Within r²SCAN with spin–orbit coupling, conduction electrons in ordered In₀.₂₅Al₀.₇₅BO₃ in R32 is found to have a Seebeck coefficient α for a doping density of 1e+18/cm³ at 600 K of -513 μV/K, a Seebeck coefficient α for a doping density of 1e+19/cm³ at 600 K of -317 μV/K, a Seebeck coefficient α for a doping density of 1e+20/cm³ at 600 K of -140 μV/K and a Seebeck coefficient α for a doping density of 1e+21/cm³ at 600 K of -37 μV/K. Within r²SCAN+U, FeSn₂F₁₁ in Ibam is found to have a main component Vzz of the EFG tensor at Fe of 8.18 ×10²¹ V/m², a Fe-site field-gradient asymmetry parameter of 0.53, a main component Vzz of the EFG tensor at Sn of 4.28 ×10²¹ V/m² and a Sn-site field-gradient asymmetry parameter of 0.10.